We ran DFT-r2SCAN on CsCuSnS₃ (P222₁) and found that its magnetic moment is 0.00 μB/formula unit.
We ran DFT-PBEsol on MnGaS₂I (P2/m) and found that its magnetic moment is 0.00 μB/formula unit.
When ZrAl₃C₃ (R3m) is calculated with DFT-r2SCAN, the magnetic moment is 0.00 μB/formula unit.
We ran r2SCAN+U on Li₂Lu₂FeO₅ (Cm) and found that its magnetic moment is 0.00 μB/formula unit.